Computed values

1. Ca7V3N9 (P21/m): r2SCAN NN V–N separation 1.76 Å, NN Ca–N separation 2.32 Å
2. LaPd2PtSi (I4mm): r2SCAN NN Pt–Si separation 2.34 Å, NN Pd–Si separation 2.41 Å, NN La–Pt separation 3.05 Å
3. CaZrV2O7 (C2): r²SCAN+U NN V–O separation 1.77 Å, NN Zr–O separation 2.07 Å, NN Ca–O separation 2.24 Å
4. Tl2UF8 (I4/mmm): r2SCAN NN U–F separation 2.13 Å, NN Tl–F separation 2.83 Å
5. Sc5CoRh2 (Pbam): r2SCAN NN Sc–Co separation 2.56 Å, NN Sc–Rh separation 2.71 Å
6. Ca3La2Au4 (P21/c): r2SCAN minimum Au–Au interatomic distance 2.95 Å, NN Ca–Au separation 3.02 Å, NN La–Au separation 3.14 Å
7. Ba2AuZnN (P21/m): r²SCAN+rVV10 NN Zn–N separation 1.92 Å, NN Au–Zn separation 2.54 Å, NN Ba–N separation 2.59 Å
8. Zr4C2P (Cmcm): r2SCAN NN Zr–C separation 2.27 Å, NN Zr–P separation 2.58 Å
9. Bi12O16F5 (P-1): r2SCAN NN Bi–O separation 2.13 Å, NN Bi–F separation 2.37 Å
10. Zr2TiNi2Pd2As4 (Pm): r2SCAN NN Ni–As separation 2.34 Å, NN Pd–As separation 2.49 Å, NN Zr–As separation 2.60 Å, NN Ti–As separation 2.65 Å
11. wurtzite BeS (P63mc): r2SCAN NN Be–S separation 2.11 Å
12. Y2AuGa8 (P4/mmm): r2SCAN NN Au–Ga separation 2.63 Å, minimum Ga–Ga interatomic distance 2.91 Å, NN Y–Ga separation 2.98 Å